DFT results

According to r²SCAN, tetragonal MoRu5Si4 (P4/mmm) has an atomic volume of 12.8 Å³ per atom. At the HSE06+BSE level, rhombohedral magnesium hafnate (R-3) shows a lowest direct exciton binding energy of 0.993 eV, a spectral position of the lowest-energy bright exciton of 5.829 eV and an index of refraction n at a wavelength of 589 nm accounting for electron-hole attraction of 2.033. According to r2SCAN + spin-orbit coupling, rhombohedral BiCaO3 (R3) (remark: The undoped crystal's own electrons and holes change the coefficient by 10 μV/K or more up to 10¹⁹ per cm³ at 900 K, and the second set's often at heavier doping and lower temperature too. Those values hang on the gap, and on giving electrons and holes the same relaxation time. r2SCAN usually makes a gap too narrow. HSE06 gives these bands a gap of 1.66 eV) has a thermopower of the undoped material at 600 K assuming DOS-proportional scattering of -865 uV/K and a thermopower of the undoped material at 900 K assuming DOS-proportional scattering of -568 uV/K. At the SevenNet-0 (machine-learned potential) level, Li2CdI4 (P-42m) (-1.2% biaxial strain in the (001) plane) shows an E_strain of 0.266 meV per atom and a mean in-plane stress (negative in compression) of -0.102 GPa. According to r²SCAN, YSi3N5 (P212121) has an upper limit of the phonon spectrum of 1247 cm^-1, a frequency of the uppermost LO branch as q → 0 of 1247 cm^-1, an average phonon frequency of 547 cm^-1, a first-moment Debye temperature of 1049 K, a widest gap in the phonon density of states of 69 cm^-1 and a vibrational zero-point energy of 101.7 meV per atom. At the r²SCAN level, orthorhombic Al5La2Rh3 (Ibam) shows a Vzz(La) of 3.47 ×10²¹ V/m², an asymmetry parameter of the electric field gradient at La of 0.95, a magnitude of the La quadrupole coupling constant of 17.3 MHz and a highest ν_NQR(La) of 3.34 MHz. At the r²SCAN level, Al4TiSnO10 (Amm2) shows a computed bandgap energy of 3.73 eV. According to r2SCAN+U, SrFe3(P2O7)2 (P21/c) has a net spin moment of 0.00 μB per atom. At the r2SCAN+rVV10 level, a cubic Th(111)/hexagonal Ru(0001) junction, fit 2 shows a W_sep of 4.26 J/m2, a minimum distance across the interface d_min of 2.60 Å and a Φ(Th) − Φ(Ru) of -1.56 eV. According to r2SCAN+rVV10 with HSE06 band edges, the point defect H_i in hexagonal ordered LiBaSb0.5As0.5 (P-6m2) (Δμ at the growth limit of lowest defect ΔHf) has a ΔHf (EF = E_VBM + Eg/2) of 0.78 eV. Experimentally, CsCdCl3 (P63/mmc) has a density of 3.96 g/cm³ (single crystal, measured density). At the r2SCAN+rVV10 level, cubic CsCdCl3 (Pm-3m) shows a shear modulus of 18.5 GPa, a Young's modulus (Y) of 47.9 GPa, a ν of 0.29, a density of 4.11 g cm⁻³, a K of 38.5 GPa and a universal elastic anisotropy index of 0.20. At the r2SCAN+U level, tetragonal CaInMo2O8 (I-4) shows a number of electrons in occupied 5s states per In atom of 0.6, a band center ε_5s − E_VBM of occupied In states of -6.72 eV, a number of electrons in occupied 5p states per In atom of 0.7, a band center ε_5p − E_VBM of occupied In states of -5.67 eV, a number of electrons in occupied 4d states per Mo atom of 3.4 and a band center ε_4d − E_VBM of occupied Mo states of -5.65 eV. At the r²SCAN level, monoclinic strontium hydroxide bromide (C2/m) shows an average Bader charge of Sr of 1.63 e, an average Bader charge of O of -1.36 e, an average Bader charge of H of 0.55 e and an average Bader charge of Br of -0.82 e. According to r2SCAN+rVV10, orthorhombic PdTe4 (Pmna) has an absorption cross section per particle volume (C_abs/V) for a small sphere immersed in water, 400 to 700 nm of 15 μm²/μm³ and an absorption cross section per particle volume (C_abs/V) for a small sphere immersed in water, 700 to 1350 nm of 3.7 μm²/μm³. According to r²SCAN, C-type scandium(III) oxide has a mean coefficient of linear thermal expansion at 1000 K of 9.0 ppm/K and a mean coefficient of linear thermal expansion at 1300 K of 9.2 ppm/K. According to r²SCAN, SrBe2F6 (C2/c) has an effective mass of electrons at an angle of 20° to the normal of the ab plane of 0.52 m₀, a me* along b of 0.61 m₀ and an effective mass mn* for electrons 5° away from [10−1] of 0.62 m₀. At the r2SCAN + spin-orbit coupling level, monoclinic C10H12O3 (P2_1) shows a VB spin splitting of 0.00 meV and a CB spin splitting of 0.00 meV. According to RPA@r2SCAN, trigonal silver aluminum disulfide (P3m1) has a formation energy of -0.97 eV/atom. According to r²SCAN, monoclinic GeNa2S3 (P2_1/c) (remark: without LO-TO splitting) has an ω_max(Γ) of 429 cm^-1. At the r2SCAN+rVV10 level, rhombohedral tristrontium dibismuthide (R-3) shows an rms vibrational amplitude of strontium along a single axis at T = 298 K of 0.123 Å and an rms vibrational amplitude of bismuth along a single axis at T = 298 K of 0.111 Å. At the r2SCAN+rVV10 with HSE06 band edges level, the point defect v_P in trigonal BaMg2P2 (P-3m1) (Δμ at the growth limit of lowest defect ΔHf) (remark: further charges may be stable) shows a ΔHf (EF = E_VBM + Eg/2) of 0.58 eV. At the r2SCAN+rVV10 level, orthorhombic S4Sr2V (Pnn2) shows a second-order elastic constant C11 of 62.3 GPa, a second-order elastic constant C12 of 28.2 GPa, a second-order elastic constant C13 of 36.7 GPa, a second-order elastic constant C22 of 52.6 GPa, a second-order elastic constant C23 of 19.2 GPa and a second-order elastic constant C33 of 84.2 GPa. According to Boltzmann equation in r2SCAN, with Tl's mass set to 100, TlAg2Ga3Al4S12 (P21) (temperature: 300, mass of: Tl, mass: 100.0) has a r²SCAN BTE mode-averaged phonon linewidth normalized by frequency at 300 K with mass substitution on one element of 3.00 %, an off-diagonal share of the phonon thermal conductivity at 300 K from r2SCAN Boltzmann transport with one atomic species assigned a different mass of 34.00 %, a Γ_4ph/Γ_total of heat-carrying phonons at 300 K (r2SCAN, BTE, mass of one element changed) of 18.0 % and a mean free path above which phonons carry half of the heat at 300 K (Boltzmann transport equation, r²SCAN, altered mass for one element) of 22.3 nm. According to r2SCAN+U, Na2CrF4 (P21/c) (at 300 K) has a cubic force at classical thermal amplitudes (% of harmonic) of 25, a four-phonon share of heat-carrying phonon scattering in per cent of 19 and a coherences' conductivity κC as a percentage of total lattice thermal conductivity of 27. At the r²SCAN level, orthorhombic CaIn5 (Immm) shows a number of electrons in occupied 5s states per In atom of 1.3, an occupied In 5s band centre relative to EF of -5.02 eV, a number of electrons in occupied 5p states per In atom of 2.0 and an occupied In 5p band centre relative to EF of -3.08 eV. According to r2SCAN+D3(BJ), rhombohedral ordered AsSbS1.5Se1.5 (R3m) has a lowest optical-branch frequency at the BZ center (negative for an imaginary mode) of -62.14 cm^-1. At the r2SCAN+rVV10 with HSE06 band edges level, the point defect La_i in monoclinic LaSb3Te6 (P2_1/m) (Δμ at the growth limit of lowest defect ΔHf) (remark: further charges may be stable) shows a ΔHf (EF = E_VBM + Eg/2) of 1.84 eV. At the r²SCAN level, rhombohedral Ba4Nb2O12W (R3m) shows a bulk elastic modulus of 118 GPa. According to r²SCAN, the trigonal Ca10O24P6Se(01-11) surface (P-3) (outermost layer a half layer of O, subsurface a half layer of Ca, a half layer of O and O) has a surface relaxation Δz of the outer O atoms (relative to the slab center, outward positive) of -0.07 Å. At the r2SCAN + spin-orbit coupling level, monoclinic calcium tetrafluoroborate (C2/c) shows a VB spin splitting of 0.00 meV, a valence-band spin-splitting coefficient α of 0.00 eV Å, a CB spin splitting of 0.00 meV and a CB spin-splitting coefficient α of 0.00 eV Å. According to HSE06, Zn3Si (P63/mmc) (remark: without LO-TO splitting) has an ω_max(Γ) of 273 cm^-1. According to PBEsol, the point defect Pd_Ga⁰ in trigonal AgGa2Pd2Sc (P-3m1) (36-site supercell) has a D(E) averaged from about 0.4 eV below to about 0.4 eV above EF of 0.439 states/eV per atom.